First-principles data

| Crystal | Space group | Case | Theory | Adsorption energy of CO on a metal or metalloid ion [eV] | Adsorption energy of H2O on a metal or metalloid ion [eV] | Adsorption energy of CO on a metal or metalloid ion less that of H2O [eV] |
|---|---|---|---|---|---|---|
| GdWO4Cl(001) | C2/m | on: cation | DFT (r2SCAN) | -0.45 | -1.01 | 0.55 |